Calculated properties

Cs2TiSe3 (cesium titanium selenide) (Cmcm, orthorhombic), same cell size and shape as Cs2ZrSe3 by DFT-PBEsol => lowest zone-center optical phonon frequency (negative if imaginary) 22.78 cm⁻¹
Ti-Pd-Cu-In compound TiPdCuIn (F-43m, cubic) by PET-OMat-S (machine-learned potential) => lowest zone-center optical phonon frequency (negative if imaginary) 108.4 cm⁻¹
HfSnSe2Te2 (P-3m1, trigonal), -2.4% uniaxial deformation along [0001] by HSE06+D3(BJ) => lowest zone-center optical phonon frequency (negative if imaginary) 33.64 cm⁻¹
Ba2CuNiGe6 (Amm2), at 4 GPa by DFT-PBEsol => lowest zone-center optical phonon frequency (negative if imaginary) 84.69 cm⁻¹